First-principles data

formula & space group & method & remark & result \\
\hline
Hg3SSeTe & Imm2, No. 44 & DFT-PBEsol & doubtful: it relaxed to a cell whose proportions differ from the given one's by over 8% & unit cell volume 354.9 Å³; number of formula units Z 2 \\
ScZr7 & Immm, No. 71 & DFT-r2SCAN & - & volume of the unit cell 376.0 Å³; number of formula units Z 2 \\
NiAu3Sn6 & P21/c, No. 14 & DFT-r2SCAN & - & unit-cell volume 448.4 Å³; number of formula units Z 2 \\
InGaTe2 & I222 & MACE-MPA-0 (machine-learned potential) & - & unit cell volume 500.6 Å³; number of atoms in the cell 16 \\
CoNiSi2 & Pmn21, No. 31 & GFN1-xTB (tight binding) & - & unit-cell volume (Z = 2) 102.6 Å³ \\
indium(II) selenide & C2/m, No. 12 & r2SCAN+D3(BJ) & - & cell volume (24 atoms) 704.7 Å³; volume per atom 29.36 Å³ \\
Mn5Ni8Sn3 & Pm-3m & DFT-r2SCAN & - & volume of the conventional unit cell (16 atoms) 213.9 Å³ \\
PdAuH & P4/mmm, No. 123 & DFT-r2SCAN & - & cell volume V 35.04 Å³; number of atoms in the cell 3 \\
merwinite (tricalcium magnesium disilicate) & - & DFT-r2SCAN & - & conventional cell volume (56 atoms) 655.2 Å³ \\
Hf2Zr3Al & Amm2, No. 38 & DFT-r2SCAN & - & unit cell volume (Z = 2) 260.0 Å³ \\
wurtzite zinc(II) sulfide & P63mc, No. 186 & PET-OMat-S (machine-learned potential) & - & unit cell volume 80.92 Å³; number of atoms in the cell 4 \\
Sn3Ge2 & R3m, No. 160 & DFT-r2SCAN & - & volume of the conventional unit cell (hexagonal axes) 903.8 Å³; number of formula units Z 6; volume per atom 30.13 Å³ \\
PbCd2Se2S & Cm, No. 8 & rev-vdW-DF2 & - & volume of the conventional unit cell (12 atoms) 377.2 Å³ \\
Hf2NbSnS8 & P2/m, No. 10 & r2SCAN+D3(BJ) & - & unit-cell volume (Z = 1) 261.8 Å³; volume per atom 21.82 Å³ \\
La2Cu2O5 & C2/c, No. 15 & DFT-r2SCAN & - & unit cell volume (Z = 4) 477.4 Å³ \\
BaCaLi2P2 & P-3m1, No. 164 & DFT-PBEsol & - & conventional cell volume 128.0 Å³; number of formula units Z 1 \\